First-principles data

[r2SCAN+D4] eta-carbide-type Ti4Ni2O: conventional cell volume = 1426 Å³, number of atoms in the cell = 112
[MACE-MPA-0 (machine-learned potential)] wurtzite GaP in P63mc: volume of the unit cell (Z = 2) = 83.96 Å³
[LDA] hcp zinc metal in #194: unit-cell volume = 26.96 Å³, number of atoms in the cell = 2, volume per atom = 13.48 Å³
[r2SCAN] YbMgIn in P-62m: unit cell volume (9 atoms) = 234.8 Å³
[SCAN+rVV10] ordered Mg0.5Hg0.25Zn0.25Se0.5S0.5 in #5: unit-cell volume (16 atoms) = 381.2 Å³, volume per atom = 23.82 Å³
[r2SCAN] Li2ZnGeS4 in Pc: unit-cell volume = 320.8 Å³, number of atoms in the cell = 16
[HSE06] ordered Cd0.5Hg0.5S in #122: volume of the conventional unit cell = 411.6 Å³, number of atoms in the cell = 16
[MACE-MPA-0 (machine-learned potential)] WPd8 in #139: unit cell volume (Z = 2) = 276.6 Å³
[PBEsol] ThOs2 in Fd-3m: unit cell volume (Z = 8) = 445.5 Å³
[PBEsol] BaAlSnH in #156: cell volume = 93.62 Å³, number of formula units Z = 1, volume per atom = 23.41 Å³
[SCAN] BeAg2F4 in #121: unit cell volume (Z = 2) = 189.9 Å³
[r2SCAN] Zr3(CN2)N3 in #160: unit cell volume (hexagonal axes) = 338.6 Å³, number of formula units Z = 3
[vdW-DF-C09] CdNbIr2 in P4/mmm: unit cell volume (Z = 1) = 64.88 Å³
[PBE] dipotassium nickel tetrafluoride in #139 (remark: not the ground state): unit cell volume (14 atoms) = 220.4 Å³
[r2SCAN] PbVO3 in #99: unit-cell volume = 68.35 Å³, number of formula units Z = 1, volume per atom = 13.67 Å³
[HSE06] CaCd4Zn2 in #139: unit cell volume = 299.0 Å³, number of atoms in the cell = 14
[r2SCAN+rVV10] LaLuSe3 in #11: cell volume V (Z = 8) = 1073 Å³, volume per atom = 26.82 Å³
[r2SCAN] barium ditelluride in #140: volume of the conventional unit cell = 474.5 Å³, number of atoms in the cell = 12
[r2SCAN] YTa3C4 in #166: volume of the conventional unit cell (hexagonal axes, Z = 3) = 289.7 Å³
[AM05] NbMo2 in Fmmm: unit cell volume = 192.1 Å³, number of atoms in the cell = 12, volume per atom = 16.01 Å³
[r2SCAN+rVV10] vacancy-ordered double perovskite caesium titanium bromide: unit cell volume = 1197 Å³, number of formula units Z = 4, volume per atom = 33.25 Å³
[r2SCAN] Y5AgS4 in #12: volume of the conventional unit cell (Z = 2) = 442.1 Å³
[r2SCAN] Ti3Co4Ga in #166: cell volume (hexagonal axes, 24 atoms) = 307.0 Å³, volume per atom = 12.79 Å³
[PBEsol] KGaGeSe3S in #1: cell volume V (7 atoms) = 198.0 Å³
[PET-MAD-S 1.6 (machine-learned potential)] ScIn2N3 in #156: unit-cell volume = 91.54 Å³, number of atoms in the cell = 6
[PBEsol] RuCrCoSi in F-43m: volume of the unit cell (16 atoms) = 188.0 Å³
[PBEsol] InGaCuO4 in #160: unit cell volume (hexagonal axes, Z = 3) = 242.0 Å³
[r2SCAN+rVV10] BaMg3 in #194: unit cell volume = 270.7 Å³, number of atoms in the cell = 8, volume per atom = 33.84 Å³
[rev-vdW-DF2] CuSn3O4 in #99: unit cell volume = 134.1 Å³, number of formula units Z = 1
[PET-OMat-S (machine-learned potential)] vacancy-ordered double perovskite rubidium hexachlorostannate(IV) in #225: cell volume V (36 atoms) = 1141 Å³
[PET-OMat-S (machine-learned potential)] Pd3Li in Pm-3m: unit cell volume (Z = 1) = 58.26 Å³, volume per atom = 14.56 Å³
[r2SCAN+U] Ni(NO3)2 in Pmn21: cell volume = 463.7 Å³, number of formula units Z = 4